Computed values

crystal, symmetry, method, result
Os6AlSi, "P4/mmm, No. 123", PET-OMat-S (machine-learned potential), unit cell volume (8 atoms) 113.8 Å³; volume per atom 14.22 Å³
HfTiNbN3, "P3m1, No. 156", PET-OMat-S (machine-learned potential), unit cell volume 64.85 Å³; number of atoms in the cell 6
Pt6FeIr, "P-3m1, No. 164", MACE-MPA-0 (machine-learned potential), unit cell volume 243.2 Å³; number of atoms in the cell 16; volume per atom 15.20 Å³
NaCd2, "P6/mmm, No. 191", GGA-PBEsol, unit cell volume 69.06 Å³; number of atoms in the cell 3